formula	space group	system	measured	method	remark	result
Ag(001) on Sc2O3(110) (bixbyite structure)	-	-	-	r²SCAN+rVV10	this method failed a lab check: a work of adhesion's change between two substrates	work of separation W_sep 0.84 J m⁻²; work of adhesion Wad (at most 2γ_metal) 0.84 J m⁻²; Young's contact angle 111 degrees
tantalum germanide (Ta5Ge)	Cmmm, no. 65	-	-	r2SCAN meta-GGA	-	elongation of the crystal's equilibrium form 1.09; flatness of the equilibrium crystal habit 1.05; Wulff-averaged surface energy 2.349 J m⁻²; E_form (5 nm NP) 0.209 eV atom⁻¹; Wadell sphericity of the Wulff polyhedron 0.94
Au-In-Sn compound Au2InSn	P4/mmm, no. 123	in the Au2AgSn lattice	-	HSE06 hybrid DFT	-	DOS near EF (about ±0.2 eV) 0.308 states/eV per atom
lanthanum rhodium platinum arsenide (La2Rh3PtAs4)	P-4m2, no. 115	-	-	r2SCAN meta-GGA	-	La-5d N(EF) per eV per La atom 0.42; La-4f N(EF) per eV per La atom 0.10; Rh-4d N(EF) per eV per Rh atom 0.70; Pt-5d N(EF) per eV per Pt atom 0.67; As-4s N(EF) per eV per As atom 0.052; As-4p N(EF) per eV per As atom 0.34
sodium copper oxide (Na3CuO2)	P42/mnm, no. 136	(110)-oriented surface	-	r2SCAN meta-GGA	-	surface energy γ 0.42 J m⁻²
zirconium nickel nitride (Zr4NiN2)	Cmcm, no. 63	-	-	r2SCAN meta-GGA	-	magnetic moment 0.00 Bohr magnetons per atom
barium gold arsenide (Ba2AuAs2)	C2/m, no. 12	-	-	r²SCAN+rVV10	-	shear modulus G 27.9 GPa; elastic modulus 70.7 GPa; Poisson ratio (ν) 0.27; mass per unit volume 7.02 g cm⁻³; hydrostatic bulk modulus 49.8 GPa; elastic anisotropy index Aᵁ 0.36
cesium aluminum vanadium fluoride (CsAlVF6)	Imma, no. 74	-	-	r²SCAN + SOC	-	V orbital moment for magnetization along the b axis -0.027 Bohr magnetons; orbital magnetic moment of vanadium with spins along c -0.026 Bohr magnetons
B6 Be12 Si1	Pmm2, no. 25	wavelength: 633, thickness: 10	-	DFT (PBEsol)	-	a* 24; b* value -23; chroma C* 33; solar absorptance αs (flat surface) 48 %; T_vis (daylight, 10 nm thick film) 82 %; energy width of the hyperbolic regime 0.00 eV
hafnium tin oxide (HfSnO4)	Cmmm, no. 65	biaxially strained by -4.5% in the (001) plane	-	PET-OMAD-S (machine-learned potential)	-	energy difference ΔE with respect to the unstrained lattice 54.55 meV/atom; mean in-plane stress σ∥ (positive = tensile) -16.42 GPa
calcium platinum antimonide (Ca3Pt2Sb3)	Cmcm, no. 63	-	-	r2SCAN meta-GGA	-	shortest Pt–Sb distance 2.65 angstrom; shortest Ca–Pt distance 3.13 angstrom; shortest Ca–Sb distance 3.20 angstrom
SrTeO3 (strontium tellurite)	C2, no. 5	-	SrTeO3 (phase not stated): spontaneous polarisation = 3.8 μC/cm²	r2SCAN meta-GGA	-	Ps 3.3 μC/cm2; upper-bound estimate of the polarization reversal barrier Eb 15.7 meV/atom; polar well depth ΔE per atom (upper bound) 15.7 meV/atom; upper bound on the ideal switching field 63.1 MV/cm; nonpolar reference energy per atom above the polar state 15.7 meV/atom
PtSeTe	P21/m	(010) surface, 5.9 Å film	-	LDA+SOC	-	WF 5.26 eV
Sb4SeTe5	C2/m	-	-	HSE06+D3(BJ)	-	theoretical E_gap 0.29 eV
Ta-Ni-Al-In compound Ta2Ni2AlIn	P-4m2, no. 115	-	-	PBEsol+DMFT	-	maximum dynamically screened moment of a d shell in the paramagnetic state 0.025 Bohr magnetons; maximum instantaneous local moment of a d shell 1.046 Bohr magnetons
cadmium rhodium fluoride (CdRhF5)	C2/c, no. 15	-	-	r2SCAN meta-GGA	-	mean Bader basin volume V_Bader of Cd 14.0 Å^3; mean Bader basin volume V_Bader of Rh 12.4 Å^3; mean Bader basin volume V_Bader of F 14.6 Å^3
scandium chromium germanide (ScCr6Ge6)	Amm2, no. 38	(011)-oriented surface, top layer 2 Ge, then 2 Cr	-	r2SCAN meta-GGA	-	WF 4.61 eV
vanadium chromium carbide (VCr2C)	Cmcm, no. 63	-	-	r2SCAN meta-GGA	-	V phonon band center 233 cm^-1; Cr phonon band center 287 cm^-1; C phonon band center 520 cm^-1
Zr-Rh-Au compound Zr2RhAu	Amm2, no. 38	-	-	r2SCAN meta-GGA	-	stiffness coefficient c11 233 GPa; stiffness coefficient c12 153 GPa; stiffness coefficient c13 132 GPa; stiffness coefficient c22 176 GPa; stiffness coefficient c23 106 GPa; stiffness coefficient c33 249 GPa
Ta-W-Rh compound Ta2WRh	P4/mmm, no. 123	-	-	r2SCAN meta-GGA	-	formation energy from the elements -0.28 eV atom⁻¹
Ag-Au-Sn compound Ag2Au6Sn	Imm2, no. 44	-	-	HSE06 hybrid DFT	-	atomic volume 18.1 Å3/atom
La2O2Se (lanthanum oxyselenide)	P-3m1, no. 164	hydrogen interstitial	-	r²SCAN with HSE06 band edges	-	(1-/1+) transition level above the valence band 1.63 eV; (1-/1+) transition level below the conduction band 1.75 eV
Heusler VRu2Si	-	under 7.5 GPa pressure	-	DFT-LDA	not the ground state; without LO-TO splitting	highest-frequency Γ mode without LO–TO splitting 326 cm^-1
lithium magnesium palladium oxide (Li3Mg2PdO6)	C2/m, no. 12	-	-	HSE06 hybrid DFT	-	theoretical bandgap Eg for a single spin orientation 3.79 eV